Simulation summary

r2SCAN+rVV10 predicts that HfLi2Br6 (space group P-31c, no. 163) has a distance between the nearest hafnium and bromine atoms of 2.61 Å and a distance between the nearest lithium and bromine atoms of 2.71 Å.